First-principles data

CeLaAl2Si2 in Imm2, (010) surface, 4.3 Å film by GGA-PBE -> spin polarisation near the Fermi level 67.44 %, largest spin moment on one atom 0.804 μB
Ag3Rh in #187, keeping the Ru3Rh lattice by GGA-PBEsol (remark: doubtful) -> spin polarisation near the Fermi level -18.99 %, largest spin moment on one atom 0.195 μB
NiFe in P-6m2, (11-20) surface, 8.6 Å film by GGA-PBE (remark: doubtful) -> spin polarisation near the Fermi level -71.91 %
half-Heusler NiMnSb(110) surface, film 6.2 angstroms in thickness by GGA-PBEsol (remark: doubtful: the average over energy may be far from the value at the Fermi level itself, and can even change the other way) -> spin polarisation near the Fermi level 26.65 %
MgCo3O4 in C2/m, (100) surface, 9.5 Å film by GGA-PBEsol (remark: not the ground state; doubtful) -> spin polarisation near the Fermi level -92.13 %